We ran TPSS on MgPb₃Se₂Te₂ (space group #35) (in the MgHg₃Se₂Te₂ lattice) and found that its calculated E_gap is 0.00 eV.
When antisite Sn on the S sublattice (Sn_S) in 2H-SnS₂ (space group #164) is calculated with r2SCAN+rVV10 with HSE06 band edges (remark: further charges may be stable), the charge-state transition level (+4/+2) referenced to the VBM is 1.25 eV, the charge-state transition level (+4/+2) under the CBM is 1.06 eV, the charge-state transition level (+2/0) referenced to the VBM is 1.63 eV, the charge-state transition level (+2/0) under the CBM is 0.69 eV, the charge-state transition level (0/−2) referenced to the VBM is 2.01 eV and the charge-state transition level (0/−2) under the CBM is 0.31 eV.
We ran HSE on CaAu2F12 (space group C2) and found that its calculated E_gap is 4.14 eV.
We ran rVV10 on Hf₃S₅Te (space group #157) and found that its minimum optical phonon frequency ω_min at the Γ point (imaginary modes negative) is 52.62 1/cm.